First-principles data

When AmNbO4 (P2/c) is calculated with r²SCAN, the mean Bader basin volume (Am) is 16.5 Å³, the mean Bader basin volume (Nb) is 9.6 Å³ and the mean Bader basin volume (O) is 13.0 Å³.
We ran r²SCAN on Nb2C (P-3m1, #164) and found that its mean linear thermal expansion at 300 K is 4.6 ppm/K, its mean linear thermal expansion from 300 to 1000 K is 5.3 ppm/K, its fully quasi harmonic thermal expansion at 300 K is 4.7 ppm/K, its mean Gruneisen parameter at 300 K is 1.35, its thermal pressure at 300 K is 3.2 MPa/K and its zero point swelling is 0.40 % of volume. In the lab, Nb2C (phase not stated) shows a linear thermal expansion coefficient of 7 10⁻⁶/K (285 to 463 K).
We ran r2SCAN with HSE06 band edges on a cadmium antisite on the barium site in Ba2Cu2Cd2S5 (C2/m, #12) (in the growth regime where the defect forms most readily) and found that its formation energy with Fermi level at valence band top (charge +2) is 1.84 eV, its formation energy with Fermi level at valence band top (charge +1) is 0.98 eV, its formation energy with Fermi level at valence band top (charge 0) is 1.17 eV, its formation energy with Fermi level at valence band top (charge -1) is 2.80 eV and its formation energy with Fermi level at valence band top (charge -2) is 4.63 eV.
We ran r2SCAN+U shifted to the HSE06 gap on Na2LiMnCl6 (P1) and found that its theoretical onset above band gap is 0.13 eV, its onset of direct absorption at 10 per μm is 2.56 eV, its direct absorption at 589 nm is 3.8 per μm and its efficiency of an ideal solar cell 0.5 μm thick by direct absorption is 17.0 %.